Calculated properties

| crystal | space group | case | theory | remark | total magnetic moment per atom [μB per atom] |
|---|---|---|---|---|---|
| PaSc$_{2}$Li$_{3}$S$_{6}$ | C2/m | - | r2SCAN | - | 0.00 |
| Li2VF6 | P-31m | - | mTASK | - | 0.11 |
| Au$_{2}$NpGe$_{2}$ | I4/mmm | uniaxial strain ∥ [100]: +0.75% | AM05 | not the ground state | 0.81 |
| NbYO$_{3}$ | Pbcn | - | r2SCAN | - | 0.00 |
| Ga$_{5}$RhNp | P4/mmm | - | r2SCAN | - | 0.00 |
| PaAg$_{2}$K$_{2}$Se$_{4}$ | C2/m | - | r²SCAN+rVV10 | - | 0.00 |
| Li2BeGeO4 | Pc | - | r²SCAN+rVV10 | - | 0.00 |
| Gd3Sb5O12 | I-43m | - | r2SCAN | - | 0.35 |
| RuCrCuO$_{6}$ | P$\bar{3}$1c | - | r2SCAN | - | 0.00 |
| C16H10CoN12 | C2/m | - | r²SCAN+rVV10 | - | 0.00 |
| CuRh$_{6}$Ni$_{5}$ | Immm | - | r2SCAN | - | 0.84 |
| IrCoSrGe$_{2}$ | I$\bar{4}$m2 | - | r2SCAN | - | 0.00 |
| Ba4Ca3MgSi4 | Pm | - | r2SCAN | - | 0.00 |
| ZrMoO4 | I41/amd | - | r²SCAN+U | - | 0.33 |
| Tl2MnSnTe4 | I-42m | +1% biaxial strain in the (001) plane | PBEsol | - | 0.00 |
| MoFrF$_{4}$ | P4/mbm | - | r²SCAN+U | - | 0.00 |